{"formula": "PdAg", "sg": "Fddd, no. 70", "xc": "HISS", "cell volume V [Å³]": 260.2, "number of formula units Z": 8}
{"formula": "WIr4Al3", "sg": "P4/mmm, no. 123", "xc": "DFT-PBEsol", "unit cell volume (8 atoms) [Å³]": 109.5, "volume per atom [Å³]": 13.69}
{"formula": "KPd(SO4)2", "sg": "C2/m, no. 12", "xc": "DFT-r2SCAN", "cell volume [Å³]": 339.6, "number of formula units Z": 2}
{"formula": "MgIn3O", "sg": "Pm-3m, no. 221", "xc": "DFT-r2SCAN", "conventional cell volume (5 atoms) [Å³]": 110.6}
{"formula": "ZnV2O6", "sg": "C2/m", "xc": "DFT-HSE06", "unit-cell volume (Z = 2) [Å³]": 233.5}
{"formula": "Ba2Mg2Ga", "sg": "C2/c, no. 15", "xc": "SevenNet-0 (machine-learned potential)", "unit cell volume [Å³]": 706.5, "number of formula units Z": 4}
{"formula": "TaAs", "sg": "Fm-3m, no. 225", "xc": "DFT-PBE", "volume of the unit cell (8 atoms) [Å³]": 146.4}
{"formula": "Ta2ReZn", "sg": "Fm-3m, no. 225", "xc": "DFT-PBEsol", "unit cell volume [Å³]": 254.2, "number of atoms in the cell": 16}
{"formula": "CoNiGeSi", "sg": "Pm, no. 6", "xc": "DFT-PBE", "unit cell volume (Z = 2) [Å³]": 102.3}
{"formula": "BaCaMo2O8", "sg": "I-4", "xc": "DFT-HSE06", "cell volume V [Å³]": 360.8, "number of atoms in the cell": 24, "volume per atom [Å³]": 15.03}
{"formula": "half-Heusler YNiBi", "xc": "PET-OMat-S (machine-learned potential)", "conventional cell volume [Å³]": 273.1, "number of formula units Z": 4}
{"formula": "wurtzite AlN", "xc": "MEAM (force field)", "unit-cell volume (Z = 2) [Å³]": 41.76, "volume per atom [Å³]": 10.44}
{"formula": "Cu8Sn3", "sg": "C2/m, no. 12", "xc": "DFT-r2SCAN", "cell volume V (22 atoms) [Å³]": 317.4}
{"formula": "CoTiN2", "sg": "I-42d", "xc": "DFT-r2SCAN", "cell volume V (Z = 4) [Å³]": 182.9}
{"formula": "SrCaCdAsSb", "sg": "Cmc21, no. 36", "xc": "DFT-PBEsol", "unit cell volume (20 atoms) [Å³]": 568.2, "volume per atom [Å³]": 28.41}
{"formula": "NaCaYCdF8", "sg": "I-4m2", "xc": "DFT-r2SCAN", "cell volume V [Å³]": 315.6, "number of formula units Z": 2}
{"formula": "crednerite CuMnO2", "xc": "LAK", "unit cell volume (8 atoms) [Å³]": 96.08}
{"formula": "Cs2AgI", "sg": "P4/mmm, no. 123", "xc": "DFT-HSE06", "cell volume V (Z = 1) [Å³]": 198.0}
{"formula": "Hf2Ta2CN2", "sg": "Imm2, no. 44", "xc": "DFT-HSE06", "cell volume (14 atoms) [Å³]": 177.2}
{"formula": "LiCaAgAl", "sg": "F-43m, no. 216", "xc": "DFT-PBEsol", "cell volume (Z = 4) [Å³]": 307.7}
{"formula": "Y2PdRh", "sg": "P4/mmm, no. 123", "xc": "BEEF-vdW", "unit cell volume (4 atoms) [Å³]": 85.00}
{"formula": "V4Pd4AgAu3", "sg": "C2, no. 5", "xc": "PET-OMat-S (machine-learned potential)", "unit-cell volume [Å³]": 364.5, "number of atoms in the cell": 24}
{"formula": "AuAg3", "sg": "Cmmm, no. 65", "xc": "DFT-PBE", "cell volume V [Å³]": 142.6, "number of formula units Z": 2}
{"formula": "Ta5C4N", "sg": "R-3m, no. 166", "xc": "OFR2", "unit cell volume (hexagonal axes, Z = 3) [Å³]": 330.4}